Calculated properties

Compound & Symmetry & Functional & Result \\
\hline
PdPtZn & I4mm & r2SCAN meta-GGA & unscreened plasma energy of free electrons 7.08 eV; least unscreened plasma energy over polarisations 6.54 eV; plasmonic quality −ε1/ε2 at 633 nm 0.48; sunlight absorbed by an opaque piece 32 %; daylight through a 10 nm film 29 %; width of hyperbolic range 0.00 eV \\
Th4P3N2 & C2/m & r2SCAN meta-GGA & unscreened plasma energy of free electrons 2.21 eV; least unscreened plasma energy over polarisations 1.32 eV; lowest plasmon 15.81 eV; sunlight absorbed by an opaque piece 67 %; daylight through a 10 nm film 47 %; width of hyperbolic range 0.43 eV \\
Ba3Ga2Sn2 & Immm & r2SCAN meta-GGA & unscreened plasma energy of free electrons 2.05 eV; least unscreened plasma energy over polarisations 0.82 eV; lowest plasmon 10.25 eV; interband onset 0.37 eV; sunlight absorbed by an opaque piece 57 %; daylight through a 10 nm film 26 % \\
tetragonal Ag2 Al1 Mg1 & P4/mmm & r2SCAN meta-GGA & unscreened plasma energy of free electrons 7.30 eV; least unscreened plasma energy over polarisations 6.69 eV; lowest plasmon 10.47 eV; plasmonic quality −ε1/ε2 at 633 nm 0.30; sunlight absorbed by an opaque piece 28 %; daylight through a 10 nm film 14 % \\
orthorhombic Ba3 Cu2 Ga9 & Immm & r2SCAN meta-GGA & unscreened plasma energy of free electrons 3.37 eV; least unscreened plasma energy over polarisations 2.99 eV; lowest plasmon 11.56 eV; plasmonic quality −ε1/ε2 at 633 nm 0.11; sunlight absorbed by an opaque piece 39 %; daylight through a 10 nm film 18 % \\
orthorhombic Ag1 Au2 Ba2 & Immm & r2SCAN meta-GGA & unscreened plasma energy of free electrons 3.68 eV; least unscreened plasma energy over polarisations 3.32 eV; lowest plasmon 7.42 eV; plasmonic quality −ε1/ε2 at 633 nm 0.41; sunlight absorbed by an opaque piece 46 %; daylight through a 10 nm film 40 % \\
Ba2Ir3PdSn4 & P-4m2 & r2SCAN meta-GGA & unscreened plasma energy of free electrons 3.42 eV; least unscreened plasma energy over polarisations 1.71 eV; lowest plasmon 11.82 eV; plasmonic quality −ε1/ε2 at 633 nm 0.33; sunlight absorbed by an opaque piece 41 %; daylight through a 10 nm film 36 % \\
Pd2Au6Al & C2/m & r2SCAN meta-GGA & unscreened plasma energy of free electrons 6.69 eV; least unscreened plasma energy over polarisations 6.51 eV; plasmonic quality −ε1/ε2 at 633 nm 0.90; sunlight absorbed by an opaque piece 28 %; daylight through a 10 nm film 40 %; width of hyperbolic range 0.00 eV \\
cubic Gd3 O1 Zn1 & Pm$\bar{3}$m & r2SCAN meta-GGA & unscreened plasma energy of free electrons 2.69 eV; lowest plasmon 8.86 eV; plasmonic quality −ε1/ε2 at 633 nm 0.06; sunlight absorbed by an opaque piece 47 %; daylight through a 10 nm film 31 %; mean interband ε2 from 800 to 2500 nm 28 \\
ScRhIn2 & I4/mmm & r2SCAN meta-GGA & unscreened plasma energy of free electrons 4.51 eV; least unscreened plasma energy over polarisations 4.39 eV; lowest plasmon 12.16 eV; plasmonic quality −ε1/ε2 at 633 nm 0.35; sunlight absorbed by an opaque piece 35 %; daylight through a 10 nm film 20 % \\
orthorhombic Bi5 Y1 & Cmmm & r2SCAN+rVV10 & unscreened plasma energy of free electrons 6.09 eV; least unscreened plasma energy over polarisations 4.22 eV; lowest plasmon 14.09 eV; plasmonic quality −ε1/ε2 at 633 nm 0.72; sunlight absorbed by an opaque piece 27 %; daylight through a 10 nm film 18 % \\
V2MoSn & P4/mmm & r2SCAN meta-GGA & unscreened plasma energy of free electrons 3.63 eV; lowest plasmon 19.43 eV; sunlight absorbed by an opaque piece 43 %; daylight through a 10 nm film 15 %; width of hyperbolic range 0.00 eV; mean interband ε2 from 800 to 2500 nm 36 \\
tetragonal As5 Ca8 Se1 & I$\bar{4}$ & r2SCAN+rVV10 & unscreened plasma energy of free electrons 1.66 eV; lowest plasmon 14.27 eV; sunlight absorbed by an opaque piece 74 %; daylight through a 10 nm film 76 %; width of hyperbolic range 0.00 eV; mean interband ε2 from 800 to 2500 nm 4.7 \\
tetragonal Hf1 Mg2 Sn1 & P4/mmm & r2SCAN meta-GGA & unscreened plasma energy of free electrons 5.10 eV; least unscreened plasma energy over polarisations 4.59 eV; lowest plasmon 13.79 eV; sunlight absorbed by an opaque piece 45 %; daylight through a 10 nm film 27 %; width of hyperbolic range 0.00 eV \\
tetragonal Ba1 La5 S8 & I$\bar{4}$ & r2SCAN meta-GGA & unscreened plasma energy of free electrons 1.43 eV; least unscreened plasma energy over polarisations 1.36 eV; lowest plasmon 11.18 eV; sunlight absorbed by an opaque piece 79 %; daylight through a 10 nm film 84 %; width of hyperbolic range 0.00 eV \\
tetragonal Co1 Ru1 Sc6 & I4/mmm & r2SCAN meta-GGA & unscreened plasma energy of free electrons 2.56 eV; least unscreened plasma energy over polarisations 2.18 eV; lowest plasmon 13.22 eV; sunlight absorbed by an opaque piece 49 %; daylight through a 10 nm film 29 %; width of hyperbolic range 0.00 eV \\